Simulation summary

crystal; symmetry; method; states at the Fermi level [per eV per atom]
tetragonal CdHg4Se5; I-4m2; r²SCAN+rVV10; 0.004
tetragonal AgPd2Ta; P4/mmm; r²SCAN; 0.53
MgAg12Al6; R-3; r²SCAN; 0.24
orthorhombic GaSe3SnTl; Cmcm; r²SCAN+rVV10; 0.008
Sr3Ag3Ga; C2/m; r²SCAN; 0.64
YW4O12; Fmmm; r²SCAN+U; 0.11
hexagonal AlPd3Zr2; P63/mmc; r²SCAN; 0.62
hexagonal CaCuSi; P-6m2; r²SCAN; 0.46
tetragonal As4CuLa2Ni3; P-4m2; r²SCAN; 0.33
orthorhombic AsMg5Rh6; Immm; r²SCAN; 0.30
orthorhombic NiTi6Zn5; Immm; r²SCAN; 0.53
tetragonal La2Si2Y; P4/mbm; r²SCAN; 0.28